First-principles data

ThCuPO (P4/nmm), holes
functional: r2SCAN+SOC
remark: The undoped crystal's own electrons and holes change the coefficient by 10 μV/K or more up to 10²⁰ per cm³ at 300 K, up to 10²⁰ at 600 K and up to 10²⁰ at 900 K, and the second set's often at heavier doping and lower temperature too. Those values, of which some even have their sign reversed, hang on the overlap, and on giving electrons and holes the same relaxation time. r2SCAN can close a real gap
highest power factor over relaxation time (300 K): 3.7 ×10¹⁰ W/(m K² s)
highest power factor over relaxation time (600 K): 11 ×10¹⁰ W/(m K² s)
highest power factor over relaxation time (900 K): 17 ×10¹⁰ W/(m K² s)

BiMgO₃ (R3̄, #148)
functional: r2SCAN+SOC
valence spin splitting: 0.00 meV
valence spin splitting coefficient α: 0.00 eV Å
conduction spin splitting: 0.00 meV
conduction spin splitting coefficient α: 0.00 eV Å

LiAgF₃ (Cmmm, #65)
functional: r2SCAN meta-GGA
largest atomic moment: 0.57 μB
magnetisation: 0.00 T

Ti₅AuIn₄ (P4/mmm, #123)
functional: r2SCAN meta-GGA
shear modulus: 63.1 GPa
Young's modulus: 158 GPa
Poisson ratio: 0.25
density: 7.99 g/cm³
hydrostatic bulk modulus: 106 GPa
universal anisotropy index: 0.35